Calculated properties

- RhAlGe in F-43m: r²SCAN cell volume V 197.4 Å³, number of formula units Z 4
- BaAg2SiS2Te2 in C2: PET-OMat-S (machine-learned potential) cell volume V 459.6 Å³, number of formula units Z 2
- Al3InGa4P6Sb2 in Pm: r²SCAN cell volume V 367.9 Å³, number of formula units Z 1
- BeHg3Te2S2 in Cmm2: r²SCAN cell volume V 433.9 Å³, number of atoms in the cell 16
- BaZn in P6_3/mmc: r²SCAN cell volume V (8 atoms) 321.1 Å³
- Al2GaP2As in P3m1: MACE-MPA-0+D3(BJ) (machine-learned potential) cell volume V (6 atoms) 125.9 Å³
- silver indium sulfide (AgInS2) in P6_3/mmc: MACE-MPA-0 (machine-learned potential) cell volume V (Z = 2) 166.0 Å³
- Nb6PdRh in Pm-3: r²SCAN cell volume V (Z = 1) 137.2 Å³
- CsO2Cl in Cmcm: PBEsol cell volume V (Z = 4) 364.5 Å³, volume per atom 22.78 Å³
- Co2PtPd in P4mm: SevenNet-l3i5 (machine-learned potential) cell volume V (12 atoms) 163.1 Å³, volume per atom 13.59 Å³
- GeSiN2O in P21: SevenNet-l3i5 (machine-learned potential) cell volume V 131.3 Å³, number of atoms in the cell 10
- aluminum arsenide (AlAs): GFN1-xTB (tight binding) cell volume V 173.6 Å³, number of atoms in the cell 8, volume per atom 21.70 Å³
- YTiAl2O6 in R3: r²SCAN cell volume V (hexagonal axes, Z = 3) 308.2 Å³
- Yb2Os2O7 in Imma: r²SCAN cell volume V 525.4 Å³, number of formula units Z 4
- Rb3Cu2ZnF9 in P-3m1: r²SCAN cell volume V (15 atoms) 204.6 Å³
- Sc3InAl2N6 in P-3m1: PBEsol cell volume V (Z = 1) 125.4 Å³
- pyrite-type nickel disulfide: r2SCAN0 cell volume V 191.6 Å³, number of formula units Z 4
- Sc15W16MoN48 in P1: r2SCANh cell volume V 921.6 Å³, number of formula units Z 1, volume per atom 11.52 Å³
- Mg2Ni8P in P4/mmm: PBE cell volume V (11 atoms) 131.8 Å³
- NaTbHf2O6 in Imm2: r²SCAN cell volume V (20 atoms) 255.4 Å³
- thorium (Th) in Fm-3m: PBEsol cell volume V 122.0 Å³, number of atoms in the cell 4
- LiMg2Mn3O8 in R3m: PBEsol cell volume V (hexagonal axes) 412.2 Å³, number of formula units Z 3, volume per atom 9.814 Å³
- trigonal potassium hexafluorogermanate: r2SCAN+rVV10 cell volume V 121.9 Å³, number of formula units Z 1
- NbWAl6 in Cmmm: r²SCAN cell volume V (Z = 2) 243.9 Å³, volume per atom 15.24 Å³